Calculated properties

Within r2SCAN, tetragonal Ag₂Ti (P4/nmm) is found to have a unit cell dimension a of 2.871 Å, a lattice constant c of 12.54 Å, a density of 8.471 g/cm3, an average distance from each atom to its closest neighbor of 2.844 Å and a mean interatomic distance between silver and its 12 nearest neighbouring atoms of 2.912 Å. orthorhombic MoY₂Te₃O₁₂ (Pnma) was studied in r2SCAN+rVV10, where its distance to the convex hull equals 0.0 meV per atom, its cohesive energy equals 5.38 eV atom⁻¹, its density equals 5.64 g/cm3 and its spin-orbit-corrected formation energy per atom equals -2.239 eV atom⁻¹.